Simulation summary

Cu₂MgSiSe₂S₂ (space group Fmm2), 300 K by DFT-r2SCAN → lattice thermal conductivity within one 100 nm grain (a) 3.6 W/(m K), lattice thermal conductivity within one 100 nm grain (b) 2.5 W/(m K), lattice thermal conductivity within one 100 nm grain (c) 2.1 W/(m K)
V₂OF₄ (space group C2/c), 300 K by r2SCAN+U → lattice thermal conductivity within one 100 nm grain (a) 5.4 W/(m K), lattice thermal conductivity within one 100 nm grain (b) 5.3 W/(m K), lattice thermal conductivity within one 100 nm grain (c) 7.3 W/(m K)
Ni₂CoTeO₆ (space group R3), 600 K by r2SCAN+U → lattice thermal conductivity within one 100 nm grain (a) 3.7 W/(m K), lattice thermal conductivity within one 100 nm grain (b) 3.7 W/(m K), lattice thermal conductivity within one 100 nm grain (c) 3.5 W/(m K)
CsSnSe3 (space group P-1), at 300 K by r2SCAN+rVV10 → lattice thermal conductivity within one 100 nm grain (a) 0.92 W/(m K), lattice thermal conductivity within one 100 nm grain (b) 0.36 W/(m K), lattice thermal conductivity within one 100 nm grain (c) 0.58 W/(m K)
EuAl2Se4 (space group Cccm), at 600 K by r2SCAN+rVV10 → lattice thermal conductivity within one 100 nm grain (a) 1.6 W/(m K), lattice thermal conductivity within one 100 nm grain (b) 0.78 W/(m K), lattice thermal conductivity within one 100 nm grain (c) 0.70 W/(m K)
dicalcium germanide (space group Pnma), 300 K by DFT-r2SCAN → lattice thermal conductivity within one 100 nm grain (a) 1.5 W/(m K), lattice thermal conductivity within one 100 nm grain (b) 1.6 W/(m K), lattice thermal conductivity within one 100 nm grain (c) 1.4 W/(m K)
SrCdB₂O₅ (space group C2/c), 300 K by DFT-r2SCAN → lattice thermal conductivity within one 100 nm grain (a) 1.9 W/(m K), lattice thermal conductivity within one 100 nm grain (b) 1.8 W/(m K), lattice thermal conductivity within one 100 nm grain (c) 1.6 W/(m K)
Y₃InO₆ (space group R3̄), 600 K by DFT-r2SCAN → lattice thermal conductivity within one 100 nm grain (a) 4.2 W/(m K), lattice thermal conductivity within one 100 nm grain (b) 4.2 W/(m K), lattice thermal conductivity within one 100 nm grain (c) 3.7 W/(m K)